Computed values

## Sc2GeP (space group No. 63)
r²SCAN results
energy above hull: 5 meV/atom
cohesive energy: 5.12 eV/atom
states at Fermi level: 0.32 per eV per atom
unenhanced Sommerfeld coefficient: 3.00 mJ/(mol K²)
density: 4.22 g/cm³